Computed values

When SnS2 in P42/nmc is calculated with r2SCAN+rVV10, the total magnetic moment is 0.00 μB/formula unit.
When RhCo4 in R-3m is calculated with DFT (LDA) (remark: another spin order may be lower), the net magnetic moment is 6.79 μB per formula unit.
We ran DFT (r2SCAN) on Sc3GeN2 in P6_3/mmc and found that its total moment μ_tot is 0.00 μB per formula unit.
We ran DFT (r2SCAN) on CaSiB3 in I4_1/amd and found that its magnetic moment per formula unit is 0.00 μB.
When Co2Si in Pnma is calculated with DFT (r2SCAN), the total moment μ_tot is 1.5 μB per formula unit.
When spinel Y2CdSe4 in Fd-3m is calculated with r2SCAN+rVV10, the total moment μ_tot is 0.00 μB per formula unit.
We ran DFT-PBEsol on SmO2 in C2/m (remark: other calculations of this phase find no net moment) and found that its total moment μ_tot is 5.00 μB per formula unit.
We ran DFT (r2SCAN) on LaNiAs in P63/mmc and found that its total magnetic moment is 0.00 μB/formula unit.
When YFe2B2 in I4/mmm is calculated with DFT (r2SCAN) (remark: the magnetic order is undecided), the total magnetic moment is 2.94 μB per formula unit.
When RbMnSe2 in C2/c is calculated with DFT (r2SCAN), the total magnetic moment is 0.00 μB per formula unit.
When Y2IrBr2 in P6_3/mmc is calculated with vdW-DF3-opt2, the net moment per formula unit is 0.00 μB.
We ran DFT (r2SCAN) on NaCa3VO6 in R-3c and found that its total magnetization per formula unit is 0.00 μ_B.
We ran DFT (r2SCAN) on Li6PbSi in R-3m and found that its magnetic moment is 0.00 μB per formula unit.
We ran DFT-PBE on Mn3OF5 in P-1 (remark: not the ground state) and found that its total spin moment is 14.00 μB per formula unit.
When Pb2SnC12F6 in P1 is calculated with r2SCAN+rVV10, the magnetic moment is 0.00 μB/formula unit.
When Sr(SH)Br in P6_3mc is calculated with r2SCAN+rVV10, the magnetic moment is 0.00 μB/formula unit.
We ran DFT-PBE on Ca3Ni4Si8 in I4/mmm and found that its magnetic moment is 0.00 μB/formula unit.
When Ga2Mo3O12 in R-3 is calculated with r2SCAN+U, the net moment per formula unit is 0.00 μB.
When MoSe in P6_3/m is calculated with DFT (r2SCAN), the total magnetic moment is 0.00 μB per formula unit.
We ran PBE+U on Cs3MgNi2F9 in P6_3/mmc (remark: another spin order may be lower) and found that its total spin moment is 4.00 μB per formula unit.
We ran r2SCAN+rVV10 on wurtz-stannite Li2CdGeO4 and found that its net moment per formula unit is 0.00 μB.
We ran DFT (r2SCAN) on ZrRhGe in Pnma and found that its magnetic moment is 0.00 μB/formula unit.
When Ba2O(SeO4) in P2_1/c is calculated with r2SCAN+rVV10, the magnetic moment is 0.00 μB/formula unit.
We ran r2SCAN+rVV10 on Sr3Cd2As2Se2 in Pnnm and found that its net magnetic moment is 0.00 μB/formula unit.